formula & symmetry & case & theory & remark & result \\
\hline
RhSn2 & I4/mcm & As substituting for Sn, 25% As & PBEsol+DMFT & - & maximum PM-phase persistent d-shell moment 0.052 μB; maximum instantaneous local moment of a d shell 1.169 μB \\
MoTa$_{3}$N$_{2}$ & P$\bar{3}$m1, trigonal & P-3m1 order with 25% unlike pairs & PBEsol+DMFT & - & maximum PM-phase persistent d-shell moment 0.157 μB; maximum instantaneous local moment of a d shell 1.777 μB; m*/m$_{band}$ 1.067 \\
CoAu3In2 & Cm & - & PBEsol+DMFT & - & maximum PM-phase persistent d-shell moment 0.830 μB; maximum instantaneous local moment of a d shell 1.565 μB; m*/m$_{band}$ 1.914 \\
Bi$_{2}$Mn$_{2}$Ba & I4/mmm, tetragonal & at 1 GPa & PBEsol+DMFT & - & maximum PM-phase persistent d-shell moment 4.701 μB; maximum instantaneous local moment of a d shell 4.735 μB \\
AgCo$_{8}$ & I4/mmm, tetragonal & - & PBEsol+DMFT & - & maximum PM-phase persistent d-shell moment 0.914 μB; maximum instantaneous local moment of a d shell 1.649 μB; m*/m$_{band}$ 2.409 \\
Ru$_{3}$MnHf$_{2}$ & R$\bar{3}$m, rhombohedral & - & PBEsol+DMFT & - & maximum PM-phase persistent d-shell moment 2.006 μB; maximum instantaneous local moment of a d shell 2.731 μB \\
Ni$_{3}$Co & Pmmn, orthorhombic & - & PBEsol+DMFT & - & maximum PM-phase persistent d-shell moment 1.214 μB; maximum instantaneous local moment of a d shell 1.729 μB; m*/m$_{band}$ 2.487 \\
WRh$_{2}$MnO$_{8}$ & P2/m, monoclinic & - & PBEsol+DMFT & - & maximum PM-phase persistent d-shell moment 3.004 μB; maximum instantaneous local moment of a d shell 3.173 μB \\
Pd$_{2}$Ni$_{3}$Ir & Amm2, orthorhombic & - & PBEsol+DMFT & - & maximum PM-phase persistent d-shell moment 0.649 μB; maximum instantaneous local moment of a d shell 1.061 μB \\
AlCoNb & Amm2, orthorhombic & neutral cobalt-site vacancy (site 1 of 3), 36-atom cell & PBEsol+DMFT & - & maximum PM-phase persistent d-shell moment 0.256 μB; maximum instantaneous local moment of a d shell 1.752 μB \\
Ir$_{3}$MnLa$_{2}$P$_{4}$ & P$\bar{4}$m2, tetragonal & - & PBEsol+DMFT & - & maximum PM-phase persistent d-shell moment 1.675 μB; maximum instantaneous local moment of a d shell 2.492 μB \\
RuNi7 & Fm-3m & - & PBEsol+DMFT & - & maximum PM-phase persistent d-shell moment 0.433 μB; maximum instantaneous local moment of a d shell 1.589 μB \\
ZnFeSe2 & P-4m2 & - & PBEsol+DMFT & not the ground state & maximum PM-phase persistent d-shell moment 3.094 μB; maximum instantaneous local moment of a d shell 3.187 μB \\
Fe$_{4}$RuNb & F$\bar{4}$3m, cubic & - & PBEsol+DMFT & - & maximum PM-phase persistent d-shell moment 1.301 μB; maximum instantaneous local moment of a d shell 2.170 μB; m*/m$_{band}$ 2.864 \\
Zn$_{2}$Rh$_{3}$Mo & P4/mmm, tetragonal & - & PBEsol+DMFT & - & maximum PM-phase persistent d-shell moment 0.120 μB; maximum instantaneous local moment of a d shell 1.787 μB; m*/m$_{band}$ 1.147 \\
Pd$_{10}$MoV & C2/m, monoclinic & - & PBEsol+DMFT & - & maximum PM-phase persistent d-shell moment 1.364 μB; maximum instantaneous local moment of a d shell 2.277 μB; m*/m$_{band}$ 1.630 \\
Fe3Al & Fm-3m & - & PBEsol+DMFT & - & maximum PM-phase persistent d-shell moment 2.209 μB; maximum instantaneous local moment of a d shell 2.537 μB \\
Co$_{4}$MoTi$_{3}$ & R$\bar{3}$m, rhombohedral & - & PBEsol+DMFT & - & maximum PM-phase persistent d-shell moment 0.625 μB; maximum instantaneous local moment of a d shell 1.810 μB; m*/m$_{band}$ 1.762 \\
NbPbO$_{3}$ & Pm$\bar{3}$m, cubic & - & PBEsol+DMFT & - & maximum PM-phase persistent d-shell moment 0.198 μB; maximum instantaneous local moment of a d shell 1.490 μB; m*/m$_{band}$ 1.199 \\
VHfO$_{4}$ & I$\bar{4}$m2, tetragonal & - & PBEsol+DMFT & - & maximum PM-phase persistent d-shell moment 0.970 μB; maximum instantaneous local moment of a d shell 1.535 μB \\
Pd$_{3}$Cu$_{5}$Co & Imm2, orthorhombic & - & PBEsol+DMFT & - & maximum PM-phase persistent d-shell moment 1.762 μB; maximum instantaneous local moment of a d shell 1.903 μB \\
A15 V3Sn & Pm-3n & - & PBEsol+DMFT & - & maximum PM-phase persistent d-shell moment 0.413 μB; maximum instantaneous local moment of a d shell 1.963 μB; m*/m$_{band}$ 1.435 \\
Pb$_{2}$RuKO$_{6}$ & P2$_{1}$/c, monoclinic & (010) surface plane, 12.5 Å film & PBEsol+DMFT & - & maximum PM-phase persistent d-shell moment 1.223 μB; maximum instantaneous local moment of a d shell 1.904 μB \\
Ni$_2$P$_2$Sm & Fmmm, No. 69 & +3% (001) biaxial strain & PBEsol+DMFT & - & maximum PM-phase persistent d-shell moment 0.037 μB; maximum instantaneous local moment of a d shell 0.974 μB; m*/m$_{band}$ 1.163 \\